{"formula": "Hf3Ni7Si4", "sg": "C2/m", "xc": "DFT-r2SCAN", "d_NN(Ni–Si) [angstrom]": 2.27, "d_NN(Hf–Ni) [angstrom]": 2.70, "d_NN(Hf–Si) [angstrom]": 2.70}
{"formula": "AuMg₄Pt₃", "sg": "P4/mmm", "xc": "DFT-r2SCAN", "remark": "metallic, and in good metals electrons carry most of the heat", "bulk-to-shear modulus ratio": 2.23, "longitudinal sound velocity [km s⁻¹]": 4.15, "shear-wave speed c_s [km s⁻¹]": 2.20, "Debye velocity [km s⁻¹]": 2.46, "T_Debye [K]": 291, "minimum phonon thermal conductivity [W/(m·K)]": 0.75}